First-principles data

Crystal	Space group	Case	Functional	Remark	Result	experiment
MnNi₃Rh₄	Pmma, no. 51	-	DFT (r2SCAN)	-	formation energy relative to the convex hull 59 meV/atom; atomization energy per atom 4.93 eV per atom; total density of states (TDOS) at E_F 1.03 per eV per atom; band-structure Sommerfeld coefficient γ_band 19.52 mJ/(mol K²); density ρ 10.49 g/cc	-
ScAlN2	Pna21	-	r²SCAN, harmonic, at constant volume	-	lattice specific heat at 298 K in the harmonic approximation (r2SCAN) 67.2 J/(mol K)	-
LaAuAl3	I4mm	element: Au	r²SCAN, harmonic	-	upper-to-lower edge frequency ratio of the lowest phonon band gap (r2SCAN, 1 if no gap) 1.31; E_ZPE (r2SCAN) 35.6 meV/atom; vibrational contribution to the entropy at 298 K using the r²SCAN functional 159.0 J/(mol K); mean vibration frequency of gold atoms with the r²SCAN meta-GGA 93 cm-1; gold mean force constant ⟨F⟩ calculated with r2SCAN 135 N/m; r2SCAN rms vibrational amplitude of Au per Cartesian direction at 0 K 0.0331 Å	-
S₆V₂W	R-3, no. 148	-	PBEsol+DMFT	-	electronic specific-heat coefficient γ 24.930 mJ/(mol K²)	-
Co₄Ni	I4/m, no. 87	-	PBEsol+DMFT	-	electronic specific-heat coefficient γ 65.65 mJ/(mol K²)	-
Ni₂PTe₂	P6₃/mmc, no. 194	-	PBEsol+DMFT	-	electronic specific-heat coefficient γ 7.250 mJ/(mol K²)	-
AsAuCu₁₄	Amm2, no. 38	-	DFT (r2SCAN)	-	formation energy relative to the convex hull 58 meV/atom; atomization energy per atom 3.75 eV per atom; total density of states (TDOS) at E_F 0.32 per eV per atom; band-structure Sommerfeld coefficient γ_band 12.2 mJ/(mol K²); density ρ 9.84 g/cc; energy of formation including the spin-orbit interaction 0.044 eV per atom	-
Mg3Zn4Al2	C2/m	-	DFT (r2SCAN)	-	formation energy relative to the convex hull 69 meV/atom; atomization energy per atom 2.07 eV per atom; total density of states (TDOS) at E_F 0.33 per eV per atom; band-structure Sommerfeld coefficient γ_band 6.93 mJ/(mol K²); density ρ 4.14 g/cc	-
vanadia (V2O5)	Pnma, no. 62	-	r²SCAN+rVV10	-	phonon contribution to the entropy (T = 50 K) 19.6 J/(mol K); phonon contribution to the entropy (T = 100 K) 50.4 J/(mol K); phonon contribution to the entropy (T = 200 K) 105.7 J/(mol K); phonon contribution to the entropy (T = 298 K) 150.5 J/(mol K); phonon contribution to the entropy (T = 600 K) 249.2 J/(mol K); phonon contribution to the entropy (T = 1000 K) 331.8 J/(mol K)	V2O5 (Pmmn): standard entropy 130.5 J/(mol K) (298 K)
InMgZnZr	Pmmm, no. 47	-	DFT (r2SCAN)	-	formation energy relative to the convex hull 24 meV/atom; atomization energy per atom 3.14 eV per atom; total density of states (TDOS) at E_F 0.35 per eV per atom; band-structure Sommerfeld coefficient γ_band 3.28 mJ/(mol K²); density ρ 6.27 g/cc	-
I₁₂NbRb₆	R-3, no. 148	-	r²SCAN+rVV10	-	formation energy relative to the convex hull 142 meV/atom; atomization energy per atom 2.65 eV per atom; total density of states (TDOS) at E_F 0.76 per eV per atom; band-structure Sommerfeld coefficient γ_band 34.0 mJ/(mol K²); density ρ 3.44 g/cc; energy of formation including the spin-orbit interaction -1.107 eV per atom	-
Ag₃Ba₂GaSn₄	P-4m2, no. 115	-	DFT (r2SCAN)	-	formation energy relative to the convex hull 8 meV/atom; atomization energy per atom 3.29 eV per atom; total density of states (TDOS) at E_F 0.37 per eV per atom; band-structure Sommerfeld coefficient γ_band 8.7 mJ/(mol K²); density ρ 7.10 g/cc; energy of formation including the spin-orbit interaction -0.437 eV per atom	-
LuUCu4Si4	P4/mmm	-	DFT (r2SCAN)	-	formation energy relative to the convex hull 0.0 meV/atom; atomization energy per atom 4.91 eV per atom; total density of states (TDOS) at E_F 0.31 per eV per atom; band-structure Sommerfeld coefficient γ_band 7.4 mJ/(mol K²); density ρ 8.39 g/cc; energy of formation including the spin-orbit interaction -0.506 eV per atom	-
AlPt₅Ti	P4/mmm, no. 123	-	DFT (r2SCAN)	-	formation energy relative to the convex hull 20 meV/atom; atomization energy per atom 6.13 eV per atom; total density of states (TDOS) at E_F 0.33 per eV per atom; band-structure Sommerfeld coefficient γ_band 5.46 mJ/(mol K²); density ρ 16.02 g/cc; energy of formation including the spin-orbit interaction -0.860 eV per atom	-
Hf2TiC3	I4/mmm	-	DFT (r2SCAN)	-	lowest Γ-point phonon frequency excluding acoustic modes (imaginary reported as negative) 136.7 cm-1; mean coefficient of linear thermal expansion at T = 300 K 6.001 ppm/K; thermodynamic Grüneisen parameter γ_th at 300 K 1.721; Cp (300 K) 112.86 J/(mol K); S_298.15 109.44 J/(mol K)	-
barium zirconium borate (BaZr(BO3)2)	R-3c, no. 167	-	r²SCAN, harmonic, at constant volume	-	lattice specific heat at 298 K in the harmonic approximation (r2SCAN) 164 J/(mol K)	-
Ta₃Te	Pm-3n, no. 223	-	DFT (r2SCAN)	-	lowest Γ-point phonon frequency excluding acoustic modes (imaginary reported as negative) 87.69 cm-1; mean coefficient of linear thermal expansion at T = 300 K 8.113 ppm/K; thermodynamic Grüneisen parameter γ_th at 300 K 2.113; Cp (300 K) 99.00 J/(mol K); S_298.15 152.84 J/(mol K)	-
Al₂CrCuPt₂Ti₂	P-4m2, no. 115	-	DFT (r2SCAN)	-	formation energy relative to the convex hull 52 meV/atom; atomization energy per atom 5.12 eV per atom; total density of states (TDOS) at E_F 0.35 per eV per atom; band-structure Sommerfeld coefficient γ_band 6.56 mJ/(mol K²); density ρ 9.65 g/cc; energy of formation including the spin-orbit interaction -0.703 eV per atom	-
CoSc₂	I4/mcm, no. 140	-	PBEsol, harmonic	-	top-to-bottom frequency ratio of the lowest-lying gap in the PBEsol phonon spectrum (1 when there is no gap) 1; PBEsol zero-point energy 29.2 meV/atom; vibrational entropy at 298 K (PBEsol) 103.5 J/(mol K)	-
Nd₇Pt₃	P6₃mc, no. 186	-	DFT (r2SCAN)	4f levels left out	formation energy relative to the convex hull 0.0 meV/atom; total density of states (TDOS) at E_F 1.09 per eV per atom; band-structure Sommerfeld coefficient γ_band 25.7 mJ/(mol K²); density ρ 9.14 g/cc; energy of formation including the spin-orbit interaction -0.808 eV per atom	-
Co₂Ge₂Sr	I4/mmm, no. 139	-	DFT (r2SCAN)	-	constant-volume heat capacity (Cv, 50 K) 33.5 J/(mol K); constant-volume heat capacity (Cv, 100 K) 77.5 J/(mol K); constant-volume heat capacity (Cv, 200 K) 108.5 J/(mol K); constant-volume heat capacity (Cv, 298 K) 117.0 J/(mol K); constant-volume heat capacity (Cv, 600 K) 122.5 J/(mol K); constant-volume heat capacity (Cv, 1000 K) 124.0 J/(mol K)	-
Au₃Ba₄Bi	I4/mmm, no. 139	-	DFT (r2SCAN)	-	formation energy relative to the convex hull 67 meV/atom; atomization energy per atom 3.45 eV per atom; total density of states (TDOS) at E_F 0.67 per eV per atom; band-structure Sommerfeld coefficient γ_band 12.56 mJ/(mol K²); density ρ 8.17 g/cc; energy of formation including the spin-orbit interaction -0.841 eV per atom	-
CoMn₂Rh₉	P4/mmm, no. 123	-	DFT (r2SCAN)	-	formation energy relative to the convex hull 20 meV/atom; atomization energy per atom 5.15 eV per atom; total density of states (TDOS) at E_F 0.98 per eV per atom; band-structure Sommerfeld coefficient γ_band 27.8 mJ/(mol K²); density ρ 11.19 g/cc	-
HfZr2Ga2	P4/mbm	-	DFT (r2SCAN)	-	formation energy relative to the convex hull 0.0 meV/atom; atomization energy per atom 5.28 eV per atom; total density of states (TDOS) at E_F 0.86 per eV per atom; band-structure Sommerfeld coefficient γ_band 10.15 mJ/(mol K²); density ρ 8.44 g/cc; energy of formation including the spin-orbit interaction -0.601 eV per atom	-